Computed values

Within GGA-PBEsol, YB₁₂ in Fm-3m is found to have a volume of the conventional unit cell (52 atoms) of 414.7 Å³. Hf₄NiAl in I422 was studied in HSE, where its unit-cell volume (Z = 2) equals 229.4 Å³. Within PET-OMat-S (machine-learned potential), LaS₂ in Immm is found to have a unit cell volume (12 atoms) of 320.1 Å³. TlGaTeS in Fmmm was studied in r²SCAN, where its volume of the conventional unit cell (32 atoms) equals 912.0 Å³. CoAl₂Se₄ in Pna2₁ was studied in r²SCAN+rVV10, where its unit cell volume (Z = 4) equals 663.9 Å³. Within HISS, Ba8NiPt3 in R-3m is found to have a cell volume (hexagonal axes, 36 atoms) of 1660 Å³. Within GGA-PBEsol, Cu₂MnAl Heusler alloy is found to have a volume of the unit cell of 199.4 Å³ and a number of formula units Z of 4. Cs2CoPd2S4 in Fmmm was studied in HSE, where its cell volume V equals 968.8 Å³ and its number of formula units Z equals 4. Within optB88-vdW, CrP₄ in C2/c is found to have a unit cell volume (20 atoms) of 304.6 Å³. Within r²SCAN+rVV10, NbNCl₂ in P2₁/m is found to have a unit-cell volume of 191.4 Å³ and a number of formula units Z of 2. ZrTi₂N in Cmmm was studied in SevenNet-l3i5 (machine-learned potential), where its unit cell volume (Z = 2) equals 122.2 Å³. Within GGA-PBEsol, Ca₂LuSbO₆ in C2/m is found to have a unit-cell volume of 259.0 Å³, a number of formula units Z of 2 and a volume per atom of 12.95 Å³. Within r²SCAN, RuCoAl₂ in Fm-3m is found to have a unit-cell volume of 198.6 Å³, a number of atoms in the cell of 16 and a volume per atom of 12.41 Å³. Ge3SiO8 in R-3 was studied in GGA-PBEsol, where its cell volume V (hexagonal axes) equals 301.0 Å³ and its number of formula units Z equals 3. MgZn5O6 in P3m1 was studied in GGA-PBEsol, where its unit cell volume (Z = 1) equals 142.3 Å³ and its volume per atom equals 11.86 Å³. Hf₆Ti₆Al₃In in Fmm2 was studied in GGA-PBEsol, where its unit cell volume equals 1185 Å³, its number of atoms in the cell equals 64 and its volume per atom equals 18.51 Å³.